Simulation summary

Q: What does DFT (PBEsol) give for AlH3 (R-3c) (at 3 GPa)?
A: The absolute entropy at 298.15 K is 29.772 J/(mol K).
As measured, AlH3 (hexagonal, R-3c) at ambient pressure has a standard entropy of 30 J/(mol K) (298.15 K).

Q: What does DFT (PBEsol) give for KScO2 (R-3m)?
A: The absolute entropy at 298.15 K is 82.16 J/(mol K).

Q: What does DFT (PBEsol) give for AlCu (R-3m)?
A: The absolute entropy at 298.15 K is 60.38 J/(mol K).

Q: What does PET-OMAD-S (machine-learned potential) give for beta-cristobalite silica (SiO2) (#122)?
A: The absolute entropy at 298.15 K is 43.38 J/(mol K).
Experiment gives SiO2 (phase not stated) a standard entropy of 41 J/(mol K) (298 K, crystalline).